Simulation summary

Compound, Space group, Theory, Remark, Result
HfTaC2, "P4/nmm, #129", DFT-PBEsol, without LO-TO splitting, highest optical phonon frequency at Γ 627 cm⁻¹
ScAl2BC, "P6_3/mmc, #194", DFT-r2SCAN, -, density 2.99 g/cm^3; cohesive energy of the solid 5.35 eV per atom